Crystal; Symmetry; Case; Method; Remark; Result
bixbyite In2O3; Ia-3; W–C defect pair (W(In)–C(O)); PBE0; a level of C_O–W_In may be missing; (+/3+) charge transition level above the VBM 2.19 eV
CrMo2HfN4; P3m1; -; DFT (PBEsol); -; "cell parameter a 2.865 Å; c 11.06 Å; density ρ 10.10 g/cm^3; average nearest-neighbor distance 2.131 Å"